We ran PBEsol+D3(BJ) on Ga4Se3S [P3m1] and found that its unit cell volume is 180.0 Å³, its number of formula units Z is 1 and its volume per atom is 22.50 Å³.
We ran r²SCAN on CuZnS2 [P-3m1] and found that its unit cell volume is 438.2 Å³, its number of formula units Z is 6 and its volume per atom is 18.26 Å³.
We ran GGA-PBE on Ti2PdSi3 [C222] and found that its cell volume V (Z = 4) is 353.4 Å³.
When Ni3Mn3(AsO4)4 [R32] is calculated with r²SCAN+U, the unit-cell volume (hexagonal axes) is 1744 Å³ and the number of atoms in the cell is 156.
We ran r²SCAN+U+rVV10 on Bi2Fe2O5 [Cmce] and found that its cell volume is 1027 Å³ and its number of formula units Z is 8.
When CdZnTe2 [R3m] is calculated with PET-MAD-S 1.6 (machine-learned potential), the unit cell volume (hexagonal axes) is 381.1 Å³ and the number of formula units Z is 3.
When alpha-tungsten trioxide [P4/nmm] is calculated with r²SCAN, the cell volume (8 atoms) is 111.5 Å³.
When SnSi5N8 [I-4] is calculated with vdW-DF3-opt2, the unit-cell volume is 295.7 Å³, the number of formula units Z is 2 and the volume per atom is 10.56 Å³.
We ran PET-MAD-S 1.6 (machine-learned potential) on KAgBr2 [P-3m1] and found that its unit cell volume is 117.4 Å³ and its number of atoms in the cell is 4.
We ran r²SCAN+rVV10 on Hf3PtS3Se5 [P3m1] and found that its unit-cell volume is 278.1 Å³ and its number of formula units Z is 1.
When K3TaS4 [Cmc21] is calculated with GGA-PBE, the volume of the unit cell is 979.5 Å³ and the number of formula units Z is 4.
We ran DFT-LDA on Au3Sn2In [P-6m2] and found that its volume of the unit cell is 129.0 Å³ and its number of atoms in the cell is 6.